DFT (r2SCAN) gives the (210) barite-type BaCrO$_{4}$ surface (O-terminated, with O and BaCrO$_{2}$ beneath, from the bulk band edges) a surface ionisation energy of 8.01 eV.

DFT (r2SCAN) predicts that Cu$_{2}$RuGa [#123] has an atomic volume of 12.7 A^3/atom.

HSE06+BSE gives 2H-BaNiO3 [P63/mmc] (+2% biaxial strain in the (11-20) plane, other dimensions held) a lowest bright exciton energy of 2.699 eV.

HSE12 gives WCo$_{4}$Rh$_{4}$ [#8] ((100) in-plane biaxial strain of -1%) a net magnetization of 1.05 Bohr magnetons per atom.